Simulation summary

At the HSE06 level, In4NSb3 (No. 160) shows a volume of the unit cell (hexagonal axes, 24 atoms) of 717.2 Å³.

According to SevenNet-l3i5 (machine-learned potential), Al3PAs2 (No. 156) has a volume of the unit cell (6 atoms) of 134.9 Å³.

At the HISS level, MnHgSeTe (No. 8) shows a volume of the unit cell of 486.8 Å³ and a number of atoms in the cell of 16.

At the r2SCAN-L level, V3CrMo intermetallic (No. 63) shows a volume of the unit cell (Z = 4) of 267.3 Å³.

At the PET-MAD-S 1.6 (machine-learned potential) level, CdLaZnIn2 (I-4m2) shows a volume of the unit cell of 241.7 Å³, a number of atoms in the cell of 10 and a volume per atom of 24.17 Å³.

At the MS2 level, WAs (tungsten arsenide) (No. 109) shows a volume of the unit cell (8 atoms) of 126.9 Å³ and a volume per atom of 15.86 Å³.

At the r²SCAN level, Cr3AlB4 (Pmmm) shows a volume of the unit cell (Z = 1) of 69.84 Å³.

According to r²SCAN, V4ZnGe2Si (No. 140) has a volume of the unit cell of 441.9 Å³ and a number of atoms in the cell of 32.

At the EAM (force field) level, AlW3 (Fm-3m) shows a volume of the unit cell (16 atoms) of 266.0 Å³ and a volume per atom of 16.62 Å³.

According to MACE-MPA-0 (machine-learned potential), Sr2ZrPbO6 (strontium zirconium lead oxide) (No. 83) has a volume of the unit cell (10 atoms) of 148.9 Å³.

At the r²SCAN level, MgZnSi2P4 (I-4) shows a volume of the unit cell of 318.5 Å³ and a number of formula units Z of 2.

At the r2SCAN+rVV10 level, CuMgNi3O5 (copper magnesium nickel oxide) (No. 12) shows a volume of the unit cell of 364.4 Å³, a number of atoms in the cell of 40 and a volume per atom of 9.110 Å³.

According to r²SCAN, Hf2ZrSiO8 (No. 119) has a volume of the unit cell (24 atoms) of 287.2 Å³.

At the r²SCAN level, MoAs2Se (No. 2) shows a volume of the unit cell of 338.9 Å³, a number of formula units Z of 4 and a volume per atom of 21.18 Å³.

At the PBEsol level, ZrHfN2 (P4/mmm) shows a volume of the unit cell of 46.38 Å³ and a number of atoms in the cell of 4.

At the r²SCAN level, SrRuGe3 (strontium ruthenium germanide) (No. 107) shows a volume of the unit cell of 203.0 Å³ and a number of formula units Z of 2.